{"compound": "rhombohedral CsNa2PuI6", "space_group": "R3", "method": "r2SCAN+rVV10", "μ_Pu [μB]": 4.93}
{"compound": "CoNiRhPt", "space_group": "I-4m2", "method": "r2SCAN", "μ_Co [μB]": 2.29, "μ_Ni [μB]": 0.98, "μ_Rh [μB]": 0.95, "μ_Pt [μB]": 0.47}
{"compound": "monoclinic Sc8CoAg2", "space_group": "C2/m", "method": "r2SCAN", "μ_Co [μB]": 1.22}
{"compound": "Rb3EuF7", "space_group": "Cm", "method": "r2SCAN", "μ_Eu [μB]": 5.47}
{"compound": "orthorhombic Pu2O(PO4)2", "space_group": "Cmce", "method": "r2SCAN", "μ_Pu [μB]": 3.42}